{"formula": "YFe₂B₂", "sg": "#139", "xc": "r²SCAN", "electrons per atom (filled shells, Y 4d)": 2.1, "band centre from the Fermi level (filled shells, Y 4d) [eV]": -3.28, "electrons per atom (filled shells, Fe 3d)": 6.7, "band centre from the Fermi level (filled shells, Fe 3d) [eV]": -2.72, "electrons per atom (filled shells, B 2p)": 2.6, "band centre from the Fermi level (filled shells, B 2p) [eV]": -3.19}
{"formula": "LaRu2P", "sg": "Cmcm", "xc": "r²SCAN", "electrons per atom (filled shells, P 3p)": 3.4, "band centre from the Fermi level (filled shells, P 3p) [eV]": -4.87}